Ba3Nb2S7 [I4/mmm] by linear response in r2SCAN => EPC constant λ (r2SCAN, SOC-corrected where applicable) 0.31